First-principles data

We ran DD-RSH-CAM on a substitutional W impurity at the C site in zinc blende carborundum and found that its (1+/2+) charge transition level above the VBM is 1.51 eV and its (1+/2+) charge transition level below the CBM is 0.95 eV.
When O vacancy in Na8Ga2O7 (space group P21/c) (site 4e at 0.04 0.65 0.61) is calculated with HSE (remark: further charges may be stable), the (1+/2+) charge transition level above the VBM is 2.10 eV, the (1+/2+) charge transition level below the CBM is 1.88 eV, the (0/1+) charge transition level above the VBM is 2.61 eV and the (0/1+) charge transition level below the CBM is 1.37 eV.
We ran r²SCAN with HSE06 band edges on a substitutional Ga impurity at the Ge site in α-trigermanium tetranitride (site 6c at 0.09 0.83 0.3) (remark: further charges may be stable) and found that its (1-/0) charge transition level above the VBM is 0.97 eV and its (1-/0) charge transition level below the CBM is 2.82 eV.
We ran HSE on Pb on Sm's site in Pb2SmAl3O8 (space group Pn-3m) (remark: further charges may be stable; The perfect crystal gains by a distortion that a defect or a carrier set off in another calculation, so it is probably unstable at 0 K, and these numbers are for the undistorted form; 4f levels left out) and found that its (1-/1+) charge transition level above the VBM is 1.40 eV and its (1-/1+) charge transition level below the CBM is 2.68 eV.
We ran DD-RSH-CAM on a substitutional La impurity at the Hg site in AgHg2GaS4 (space group I-42m) and found that its (0/1+) charge transition level above the VBM is 1.52 eV and its (0/1+) charge transition level below the CBM is 0.00 eV.
When Cu on the Mg site in CuMgVO4 (space group Cmcm) is calculated with DD-RSH-CAM, the (0/1+) charge transition level above the VBM is 2.05 eV, the (0/1+) charge transition level below the CBM is 2.03 eV, the (1-/0) charge transition level above the VBM is 3.61 eV and the (1-/0) charge transition level below the CBM is 0.47 eV.
When O vacancy in Ruddlesden-Popper Sr2TiO4 (space group I4/mmm) (site 4e at 0 0 0.16) is calculated with DD-RSH-CAM (remark: further charges may be stable), the (0/2+) charge transition level above the VBM is 4.35 eV and the (0/2+) charge transition level below the CBM is 0.48 eV.
When a substitutional F impurity at the O site in Sr2BiV3O11 (space group P-1) (site 2i at 0.08 0.26 0.97) is calculated with HSE, the (0/1+) charge transition level above the VBM is 2.60 eV and the (0/1+) charge transition level below the CBM is 1.45 eV.
When Mg on the Ti site in Mg4TiN4 (space group P-1) is calculated with r²SCAN with HSE06 band edges (remark: further charges may be stable), the (1-/0) charge transition level above the VBM is 0.89 eV, the (1-/0) charge transition level below the CBM is 1.89 eV, the (2-/1-) charge transition level above the VBM is 1.69 eV and the (2-/1-) charge transition level below the CBM is 1.09 eV.
When S on the Cd site in ordered Mg0.2Cd0.8S (space group R3m) (site 3a at 0 0 0.4) is calculated with HSE, the (1+/2+) charge transition level above the VBM is 0.07 eV, the (1+/2+) charge transition level below the CBM is 2.31 eV, the (0/1+) charge transition level above the VBM is 0.65 eV, the (0/1+) charge transition level below the CBM is 1.74 eV, the (2-/0) charge transition level above the VBM is 1.68 eV and the (2-/0) charge transition level below the CBM is 0.71 eV.
We ran DD-RSH-CAM on H in an interstitial position in 1T-SnSeS (remark: further charges may be stable) and found that its (0/1+) charge transition level above the VBM is 1.84 eV and its (0/1+) charge transition level below the CBM is 0.03 eV.
When W vacancy in Zn3WN4 (space group Pmn21) is calculated with HSE (remark: further charges may be stable), the (2-/1-) charge transition level above the VBM is 3.24 eV and the (2-/1-) charge transition level below the CBM is 0.60 eV.
We ran r²SCAN with HSE06 band edges on H in an interstitial position in SrGaTaO5 (space group C2/c) and found that its (1-/1+) charge transition level above the VBM is 4.23 eV and its (1-/1+) charge transition level below the CBM is 0.99 eV.
When a Mg monovacancy in MgAl2SiN4 (space group I-42m) is calculated with HSE (remark: further charges may be stable), the (2-/1-) charge transition level above the VBM is 2.18 eV and the (2-/1-) charge transition level below the CBM is 2.30 eV.
We ran PBE0 on a substitutional Zr impurity at the Y site in cubic yttrium sesquioxide (space group Ia-3) and found that its (0/1+) charge transition level above the VBM is 5.52 eV and its (1-/0) charge transition level above the VBM is 5.71 eV.
We ran PBE0 on a substitutional Mg impurity at the Sc site adjacent to a substitutional F impurity at the O site in cubic scandium sesquioxide and found that its (0/1+) charge transition level above the VBM is 0.82 eV.
When a Ga monovacancy in InGaO3 (space group R-3) is calculated with HSE, the (3-/2-) charge transition level above the VBM is 2.08 eV and the (3-/2-) charge transition level below the CBM is 1.34 eV.
We ran r²SCAN with HSE06 band edges on H in an interstitial position in ordered CaSe0.2S0.8 (space group C2/m) and found that its (1-/1+) charge transition level above the VBM is 1.98 eV and its (1-/1+) charge transition level below the CBM is 1.25 eV.
When a substitutional F impurity at the Te site in AgInGeTe4 (space group I-4) is calculated with HSE, the (1-/1+) charge transition level above the VBM is 0.66 eV and the (1-/1+) charge transition level below the CBM is 0.69 eV.
When Ca in an interstitial position in O-Si glass (33.3 at.% Si, balance O) (mean over sites) is calculated with HSE (remark: this method failed its lab check; a learned potential made the glass; HSE06 spreads holes too much in silica), the (1+/2+) charge transition level above the VBM is 5.39 eV, the (1+/2+) charge transition level below the CBM is 2.10 eV, the (0/1+) charge transition level above the VBM is 4.52 eV, the (0/1+) charge transition level below the CBM is 2.97 eV, the (0/2+) charge transition level above the VBM is 4.96 eV and the (0/2+) charge transition level below the CBM is 2.54 eV.
We ran r²SCAN with HSE06 band edges on a substitutional Sn impurity at the Bi site in Sr2Bi2O2S3 (space group C2/m) and found that its (1-/1+) charge transition level above the VBM is 0.81 eV and its (1-/1+) charge transition level below the CBM is 1.27 eV.
When Br vacancy in Hg2PBrCl (space group C2/m) is calculated with r²SCAN+rVV10 with HSE06 band edges, the (1-/1+) charge transition level above the VBM is 1.77 eV and the (1-/1+) charge transition level below the CBM is 0.36 eV.
We ran r²SCAN on Be in an interstitial position adjacent to a substitutional Mn impurity at the Ga site in wurtzite gallium mononitride (space group P6_3mc) and found that its (2+/3+) charge transition level above the VBM is -0.05 eV and its (1+/2+) charge transition level above the VBM is 0.50 eV.
When interstitial Nb in beta-bismuth orthoniobate is calculated with DD-RSH-CAM (remark: further charges may be stable), the (0/1+) charge transition level above the VBM is 3.44 eV, the (0/1+) charge transition level below the CBM is 1.01 eV, the (1-/0) charge transition level above the VBM is 3.85 eV and the (1-/0) charge transition level below the CBM is 0.60 eV.